Bi$_{4}$SeS$_{5}$ (C2/m) / r2SCAN+rVV10 / effective mass of electrons 0.22 m0